{"formula": "LiPaI6", "sg": "C2", "xc": "r2SCAN+rVV10 shifted to the HSE06 gap", "n(0)": 2.19, "optical permittivity ε_opt": 4.78, "real refractive index (589 nm)": 2.38, "optical birefringence (λ → ∞)": 0.025, "birefringence value (Δn) at λ = 589 nm": 0.041, "direct optical absorption onset E_onset at 1 μm⁻¹ [eV]": 2.69}
{"formula": "hexagonal Cs₂NaFeF₆", "sg": "R3̄m", "xc": "r2SCAN+U shifted to the HSE06 gap", "n(0)": 1.52, "optical permittivity ε_opt": 2.31, "real refractive index (589 nm)": 1.53, "optical birefringence (λ → ∞)": 0.001, "birefringence value (Δn) at λ = 589 nm": 0.001, "Abbe number Vd": 63}
{"formula": "orthorhombic LiMnGeO₄", "sg": "Imma", "xc": "r2SCAN+U shifted to the HSE06 gap", "n(0)": 1.94, "optical permittivity ε_opt": 3.77, "real refractive index (589 nm)": 2.00, "optical birefringence (λ → ∞)": 0.161, "birefringence value (Δn) at λ = 589 nm": 0.171, "Abbe number Vd": 17}
{"formula": "monoclinic K₃Ac₂BiO₆", "sg": "C2/m", "xc": "r2SCAN shifted to the HSE06 gap", "n(0)": 1.98, "optical permittivity ε_opt": 3.92, "real refractive index (589 nm)": 2.04, "optical birefringence (λ → ∞)": 0.121, "birefringence value (Δn) at λ = 589 nm": 0.135, "Abbe number Vd": 23}
{"formula": "cubic AgAt", "sg": "F4̄3m", "xc": "r2SCAN+rVV10 shifted to the HSE06 gap", "n(0)": 2.39, "optical permittivity ε_opt": 5.73, "real refractive index (589 nm)": 2.54, "direct optical absorption onset E_onset at 1 μm⁻¹ [eV]": 1.45, "calculated optical absorption onset relative to Eg [eV]": 0.02, "direct optical absorption onset E_onset at 10 μm⁻¹ [eV]": 2.82}
{"formula": "NaBa2CuO4", "sg": "P4/mmm", "xc": "r2SCAN shifted to the HSE06 gap", "n(0)": 2.05, "optical permittivity ε_opt": 4.19, "real refractive index (589 nm)": 2.17, "optical birefringence (λ → ∞)": 0.245, "birefringence value (Δn) at λ = 589 nm": 0.352, "direct optical absorption onset E_onset at 1 μm⁻¹ [eV]": 2.72}
{"formula": "triclinic LiBrCl₄", "sg": "P1̄", "xc": "r2SCAN+rVV10 shifted to the HSE06 gap", "n(0)": 2.17, "optical permittivity ε_opt": 4.72, "real refractive index (589 nm)": 2.36, "optical birefringence (λ → ∞)": 0.927, "birefringence value (Δn) at λ = 589 nm": 1.188, "Abbe number Vd": 7.5}
{"formula": "triclinic C₁₀H₉ClN₂O", "sg": "P1̄", "xc": "r2SCAN+rVV10 shifted to the HSE06 gap", "n(0)": 1.83, "optical permittivity ε_opt": 3.34, "real refractive index (589 nm)": 1.89, "optical birefringence (λ → ∞)": 0.485, "birefringence value (Δn) at λ = 589 nm": 0.563, "Abbe number Vd": 18}
{"formula": "orthorhombic AgBiZrS₄", "sg": "Imma", "xc": "r2SCAN shifted to the HSE06 gap", "n(0)": 3.00, "optical permittivity ε_opt": 9.00, "real refractive index (589 nm)": 3.62, "optical birefringence (λ → ∞)": 0.106, "birefringence value (Δn) at λ = 589 nm": 0.146, "direct optical absorption onset E_onset at 1 μm⁻¹ [eV]": 1.98}
{"formula": "LiCuNp2O2Se2", "sg": "P-4m2", "xc": "r2SCAN shifted to the HSE06 gap", "n(0)": 2.60, "optical permittivity ε_opt": 6.79, "real refractive index (589 nm)": 2.87, "optical birefringence (λ → ∞)": 0.154, "birefringence value (Δn) at λ = 589 nm": 0.259, "direct optical absorption onset E_onset at 1 μm⁻¹ [eV]": 2.42}
{"formula": "monoclinic K₂LiTe₂", "sg": "C2/m", "xc": "r2SCAN+rVV10 shifted to the HSE06 gap", "n(0)": 2.21, "optical permittivity ε_opt": 4.87, "real refractive index (589 nm)": 2.65, "optical birefringence (λ → ∞)": 0.548, "birefringence value (Δn) at λ = 589 nm": 1.343, "direct optical absorption onset E_onset at 1 μm⁻¹ [eV]": 2.24}
{"formula": "tetragonal TeO₂F₂", "sg": "P4/mmm", "xc": "r2SCAN+rVV10 shifted to the HSE06 gap", "n(0)": 1.53, "optical permittivity ε_opt": 2.34, "real refractive index (589 nm)": 1.55, "optical birefringence (λ → ∞)": 0.069, "birefringence value (Δn) at λ = 589 nm": 0.081, "direct optical absorption onset E_onset at 1 μm⁻¹ [eV]": 3.75}